Computed values

V3Ti on amorphous ZrO2
functional: r2SCAN meta-GGA
remark: a learned potential made the glass; this method failed a lab check: effective work function on HfO₂
Φm,eff: 3.858 eV

film of Ta on a-HfSiO4
functional: r2SCAN meta-GGA
remark: a learned potential made the glass; this method failed a lab check: effective work function on HfO₂
Φm,eff: 4.102 eV